| Formula | Space group | Functional | Result |
|---|---|---|---|
| CoSn | #62 | r²SCAN | maximum local magnetic moment 1.31 Bohr magnetons; magnetic polarization J 0.00 T; E(lowest non-FM order) − E(FM) -54.1 meV per magnetic atom |
| Mg₆CrS₈ | #225 | r²SCAN | imaginary part of the dielectric constant due to interband transitions at 3 eV 0.88; imaginary part of the dielectric constant due to interband transitions at 5 eV 3.7 |
| Ca₂RhZn₃ | #194 | r²SCAN | volume per atom 18.7 A^3/atom |
| Rh₂S₃(100) (Pbcn) on a BaSnO₃(110) (Pm-3m) substrate, lattice match 2 | - | r²SCAN+rVV10 | work of separation 1.26 J/m2; shortest nearest-neighbour distance across the interface 1.56 Å; interface dipole 0.502 eV |